Calculated properties

At the DFT (r2SCAN) level, YV6Sn4 in R-3m shows a number of 4d electrons per yttrium atom in filled states of 2.4, a normalized first moment of the occupied Y 4d projected density of states about EF of -2.45 eV, a number of 3d electrons per vanadium atom in filled states of 4.0, a normalized first moment of the occupied V 3d projected density of states about EF of -1.49 eV, a number of 5s electrons per tin atom in filled states of 1.4 and a normalized first moment of the occupied Sn 5s projected density of states about EF of -8.04 eV. According to DFT (r2SCAN), CsAl(SeO4)2 in #147 has a number of 5p electrons per cesium atom in filled states of 6.0, a cesium 5p band centre (filled states only, valence band top at zero) of -5.12 eV, a number of 3p electrons per aluminum atom in filled states of 0.7, an aluminum 3p band centre (filled states only, valence band top at zero) of -5.51 eV, a number of 4p electrons per selenium atom in filled states of 1.4 and a selenium 4p band centre (filled states only, valence band top at zero) of -5.39 eV. At the DFT (r2SCAN) level, Sr3Zn3Si in #12 shows a number of 3d electrons per zinc atom in filled states of 10, a normalized first moment of the occupied Zn 3d projected density of states about EF of -7.34 eV, a number of 3p electrons per silicon atom in filled states of 4.2 and a normalized first moment of the occupied Si 3p projected density of states about EF of -2.29 eV. According to DFT (r2SCAN), Cu2PdAsSe4 in I-4 has a number of 4p electrons per arsenic atom in filled states of 2.8, a number of 4p electrons per selenium atom in filled states of 4.5 and a normalized first moment of the occupied Se 4p projected density of states about EF of -3.91 eV.